First-principles data

DFT (PBE) gives the manganese mercury selenide MnHgSe2 [Cm] a conventional cell volume of 220.6 Å³ and a number of formula units Z of 2. r2SCAN+rVV10 predicts that chalcopyrite CuGaS2 [I-42d] has a volume of the unit cell (Z = 4) of 294.1 Å³. MACE-MPA-0 (machine-learned potential) predicts that ScPt4Au intermetallic [F-43m] has a unit cell volume of 417.3 Å³ and a number of atoms in the cell of 24. r2SCAN meta-GGA gives YNbPd2Sn2 intermetallic [Pmn21] a volume of the conventional unit cell of 261.6 Å³ and a number of formula units Z of 2. rev-vdW-DF2 predicts that Hg1 Pb3 S1 Te3 [R3m] has a unit cell volume (hexagonal axes, 24 atoms) of 998.4 Å³. r2SCAN+U gives the cobalt iridium oxide Co2IrO4 [Pmn21] a conventional cell volume of 789.6 Å³ and a number of formula units Z of 10. r2SCAN meta-GGA predicts that Ti3Ni intermetallic [P42/nbc] has a volume of the unit cell (Z = 8) of 493.1 Å³. PBE+D3(BJ) predicts that ordered Hf0.25Ti0.75NCl [Cmm2] has a unit cell volume (24 atoms) of 412.3 Å³ and a volume per atom of 17.18 Å³. r2SCAN meta-GGA predicts that As2 Sc3 Te1 [C2/m] has a unit cell volume (Z = 4) of 530.2 Å³. r2SCAN+U+rVV10 gives Cl1 Fe1 O1 [Pmmn] a unit cell volume of 98.46 Å³, a number of atoms in the cell of 6 and a volume per atom of 16.41 Å³. DFT (PBEsol) predicts that the cadmium mercury bismuth arsenide CdHg3Bi4As4 [P3m1] has a volume of the unit cell of 313.3 Å³ and a number of formula units Z of 1. PET-OMat-S (machine-learned potential) gives the titanium tantalum aluminum carbide TiTaAlC [P-3m1] a volume of the unit cell (Z = 2) of 114.3 Å³. r2SCAN meta-GGA predicts that the potassium lithium osmium oxide K3LiOs2O9 [P63/mmc] has a cell volume (Z = 2) of 405.3 Å³. DFT (PBE) predicts that the tungsten cobalt nickel silicide W2CoNiSi8 [P2/m] has a unit cell volume of 173.9 Å³, a number of formula units Z of 1 and a volume per atom of 14.50 Å³. HSE06 hybrid DFT predicts that Mg4ZnCd3In4 intermetallic [P-43m] has a cell volume of 295.7 Å³, a number of formula units Z of 1 and a volume per atom of 24.64 Å³. PBE+SOC gives hcp Y [P63/mmc] a unit cell volume of 65.61 Å³ and a number of atoms in the cell of 2. vdW-DF-cx predicts that Cs2Hg intermetallic [R-3m] has a cell volume (hexagonal axes, Z = 3) of 615.9 Å³. r2SCAN meta-GGA predicts that the lanthanum bismuth aluminum oxide La5Bi3Al8O24 [R3] has a unit cell volume (hexagonal axes) of 1312 Å³ and a number of formula units Z of 3. r2SCAN meta-GGA predicts that AuMgCuZn intermetallic [F-43m] has a unit cell volume (Z = 4) of 240.0 Å³. r2SCAN+rVV10 predicts that Li1 P2 Se6 V1 [C2] has a unit cell volume (20 atoms) of 455.2 Å³ and a volume per atom of 22.76 Å³. r2SCAN meta-GGA gives the thorium tin nitride Th3Sn2N2 [C2/m] a cell volume V of 349.4 Å³, a number of formula units Z of 2 and a volume per atom of 24.96 Å³. optB88-vdW gives ZrTiPd intermetallic [Cmcm] a volume of the unit cell (12 atoms) of 217.8 Å³ and a volume per atom of 18.15 Å³. rVV10 gives Ge1 O1 [Cmce] a cell volume V of 249.8 Å³ and a number of formula units Z of 8. r2SCAN meta-GGA gives the osmium silicide OsSi2 [P4/mmm] a volume of the unit cell of 43.78 Å³ and a number of atoms in the cell of 3.